CrKS$_3$ (No. 71) by r²SCAN+rVV10 -> cell volume V (20 atoms) 493.0 Å³
Rb2KNa3F6 (C2) by DFT (r2SCAN) -> cell volume V (24 atoms) 414.4 Å³
PbGe$_2$As$_3$ (No. 12) by optB86b-vdW -> cell volume V 601.2 Å³, number of formula units Z 4
Hf4Te3SeH4I4 (R3m) by rVV10 -> cell volume V (hexagonal axes) 1096 Å³, number of formula units Z 3, volume per atom 22.83 Å³
B2NP (R3m) by SOGGA -> cell volume V (hexagonal axes) 206.5 Å³, number of formula units Z 6
FeIr3Ga4 (Im-3m) by DFT (r2SCAN) -> cell volume V (Z = 2) 214.3 Å³
delafossite copper indium oxide (No. 166) by PET-OMAD-S (machine-learned potential) -> cell volume V (hexagonal axes) 163.8 Å³, number of formula units Z 3, volume per atom 13.65 Å³
In$_2$Mg$_2$Se$_3$Te$_2$ (No. 164) by BEEF-vdW -> cell volume V 274.9 Å³, number of atoms in the cell 9
VScSi$_4$ (No. 22) by DFT (PBEsol) -> cell volume V (Z = 4) 338.0 Å³
NiW$_3$Ti$_2$ (No. 5) by DFT (r2SCAN) -> cell volume V (Z = 2) 184.7 Å³
nickel ditelluride (NiTe$_2$) (No. 205) by DFT (r2SCAN) -> cell volume V (Z = 4) 270.7 Å³, volume per atom 22.56 Å³
CePa9O20 (P-1) by DFT (r2SCAN) -> cell volume V (Z = 1) 412.2 Å³
VCuCs$_2$Te$_3$S (No. 29) by DFT (r2SCAN) -> cell volume V (32 atoms) 1223 Å³
Mg6VMn3Fe5H30 (P1) by DFT (r2SCAN) -> cell volume V (45 atoms) 318.2 Å³
K2Ca(CO3)2 (R-3m) by r²SCAN+rVV10 -> cell volume V (hexagonal axes, 33 atoms) 441.5 Å³, volume per atom 13.38 Å³
cupric sulfide (CuS) (No. 186) by r²SCAN+D3(BJ)-ATM -> cell volume V 272.6 Å³, number of formula units Z 8, volume per atom 17.04 Å³
Zn$_2$CdMg$_3$Se$_6$ (No. 156) by MACE-MPA-0 (machine-learned potential) -> cell volume V (Z = 1) 318.2 Å³
ZnHgSTe (No. 156) by DFT (r2SCAN) -> cell volume V 218.4 Å³, number of formula units Z 2, volume per atom 27.30 Å³
RuW$_2$C (No. 194) by DFT (r2SCAN) -> cell volume V 202.6 Å³, number of atoms in the cell 16
RuTa$_4$C$_3$ (No. 166) by DFT (r2SCAN) -> cell volume V (hexagonal axes) 299.0 Å³, number of formula units Z 3, volume per atom 12.46 Å³
WPtCaO$_6$ (No. 149) by DFT (r2SCAN) -> cell volume V 116.9 Å³, number of formula units Z 1, volume per atom 12.99 Å³
Cs2Al2O3(O2) (Cm) by r²SCAN+rVV10 -> cell volume V (Z = 2) 304.7 Å³
HgAl2SiAs4 (I-42m) by r²SCAN+rVV10 -> cell volume V 370.2 Å³, number of atoms in the cell 16, volume per atom 23.14 Å³
TiNbRu4Al2 (P4/mmm) by DFT (r2SCAN) -> cell volume V 113.8 Å³, number of atoms in the cell 8